Computed values

With SOGGA11, we obtain for the Ti-Ni compound Ti2Ni3 in C2/m a volume of the conventional unit cell (Z = 2) of 137.5 Å³.
With PBE, we obtain for Ti2Ni2In in P4/mbm a conventional cell volume of 151.1 Å³ and a number of atoms in the cell of 10.
With PBEsol, at 300 K with vibrations, on the crystal relaxed again in that, we obtain for otavite (CdCO3) in R-3c a cell volume V (hexagonal axes) of 346.8 Å³, a number of atoms in the cell of 30 and a volume per atom of 11.56 Å³.
Calculations on Tl2HgCdInTa3O14 in C2/c with PBEsol yield a unit cell volume (Z = 4) of 1141 Å³.
With r²SCAN, we obtain for the Ag-Al compound Ag4Al3 in Immm a conventional cell volume (14 atoms) of 228.7 Å³.
Calculations on the cadmium tin magnesium selenide Cd2SnMg2Se5 in I4mm with PBEsol yield a volume of the unit cell (20 atoms) of 449.6 Å³.
With r²SCAN, we obtain for TcPdO4 in P21/c a unit cell volume of 130.8 Å³ and a number of atoms in the cell of 12.
Calculations on the Sr-Au-In compound SrAu3In3 in Pmmn with r2SCAN+rVV10 yield a conventional cell volume (14 atoms) of 322.1 Å³.
Calculations on ordered PbS0.75Te0.25 in C2/m with MACE-MPA-0 (machine-learned potential) yield a volume of the conventional unit cell (16 atoms) of 467.9 Å³ and a volume per atom of 29.25 Å³.
With PET-MAD-S 1.6 (machine-learned potential), we obtain for the Ta-Ag compound TaAg2 in P6422 a unit-cell volume (Z = 3) of 155.8 Å³ and a volume per atom of 17.32 Å³.
With r²SCAN, we obtain for the scandium indium carbide Sc6In2C in Fm-3m a conventional cell volume of 749.9 Å³ and a number of atoms in the cell of 36.
Calculations on the sodium tungsten oxide Na2W2O7 in Cmc21 with r²SCAN yield a volume of the unit cell (Z = 4) of 552.6 Å³.
Calculations on the Hf-Ni-Al compound Hf5NiAl3 in P63/mcm with r²SCAN yield a unit cell volume of 339.1 Å³ and a number of atoms in the cell of 18.
Calculations on the strontium zinc aluminum silicide SrZn2AlSi in C2 with PBEsol yield a unit cell volume (10 atoms) of 191.0 Å³.
With rVV10, we obtain for ordered SnCdSe0.5Te1.5 in R3m a conventional cell volume (hexagonal axes, 24 atoms) of 721.9 Å³.
Calculations on the scandium indium gallium oxide Sc2InGaO6 in R3 with PBEsol yield a unit cell volume (hexagonal axes) of 340.6 Å³ and a number of formula units Z of 3.